DFT results

[r2SCAN+rVV10 with HSE06 band edges] MgS (100)/AuI (001) heterojunction: valence offset (film less substrate) = -0.821 eV, conduction offset (film less substrate) = 0.912 eV